Computed values

With DFT (PBEsol), we obtain for TaScO$_4$ (space group Cmc2$_1$, no. 36) a cell volume V (Z = 4) of 302.8 Å³. With r2SCAN+rVV10, we obtain for AgLi$_2$Sb (space group F-43m, no. 216) a cell volume V (Z = 4) of 285.1 Å³. With DFT (r2SCAN), we obtain for GaMg$_2$CuS$_4$ (space group I-42m, no. 121) a cell volume V (Z = 2) of 329.6 Å³. With r2SCAN+SOC, we obtain for Ca2SnSb2 (space group Immm) a cell volume V (Z = 2) of 294.8 Å³ and a volume per atom of 29.48 Å³. Calculations on MgCa$_3$O$_4$ (space group Pm-3m, no. 221) with MACE-MPA-0 (machine-learned potential) yield a cell volume V (Z = 1) of 105.5 Å³. Calculations on SnGe (space group F-43m) with GFN1-xTB (tight binding) yield a cell volume V of 226.2 Å³ and a number of formula units Z of 4. With mBEEF, we obtain for Al$_4$CdN$_4$Te (space group R3m, no. 160) a cell volume V (hexagonal axes) of 436.2 Å³ and a number of formula units Z of 3. With PET-OMat-S (machine-learned potential), we obtain for Cd4SSeTe2 (space group Pmm2) a cell volume V of 204.6 Å³ and a number of formula units Z of 1. Calculations on Pb$_3$Ge$_3$S$_2$Se$_2$Te$_2$ (space group Cm, no. 8) with optB86b-vdW yield a cell volume V of 654.6 Å³ and a number of atoms in the cell of 24. Calculations on Au$_2$Ag$_2$La (space group Immm, no. 71) with vdW-DF-C09 yield a cell volume V (10 atoms) of 209.6 Å³. Calculations on Ti10PbSi (space group C2/m) with hybrid DFT (HSE06) yield a cell volume V of 410.2 Å³, a number of formula units Z of 2 and a volume per atom of 17.09 Å³. Calculations on Pb$_2$Ni$_3$S$_2$ (space group R-3m, no. 166) with DFT (LDA) yield a cell volume V (hexagonal axes, 21 atoms) of 349.3 Å³. Calculations on Bi$_3$Sr$_6$I$_2$Br (space group C2/m, no. 12) with r2SCAN+D3(BJ)-ATM yield a cell volume V of 947.2 Å³, a number of formula units Z of 2 and a volume per atom of 39.47 Å³. With DFT (LDA), we obtain for InGa2AlSb4 (space group Cm) a cell volume V of 465.7 Å³, a number of atoms in the cell of 16 and a volume per atom of 29.11 Å³. Calculations on InMn$_2$SbO$_6$ (space group R3, no. 146) with r2SCAN+U yield a cell volume V (hexagonal axes) of 357.9 Å³ and a number of formula units Z of 3. Calculations on W$_2$Ta$_3$C$_5$ (space group R-3m, no. 166) with DFT (r2SCAN) yield a cell volume V (hexagonal axes, 30 atoms) of 325.7 Å³.